Formula; Space group; Functional; Result
Ag2Se (silver selenide); P21/c; r2SCAN meta-GGA; "conventional cell volume (12 atoms) 244.4 Å³; volume per atom 20.37 Å³"
BaSr4Pt; C2/c; r2SCAN meta-GGA; "conventional cell volume 1185 Å³; number of atoms in the cell 24"
InGaAl2O6; R3; DFT-LDA; "conventional cell volume (hexagonal axes) 289.1 Å³; number of formula units Z 3"
AsPSe3; C2/m; r²SCAN+D3(BJ); "conventional cell volume 465.8 Å³; number of formula units Z 4"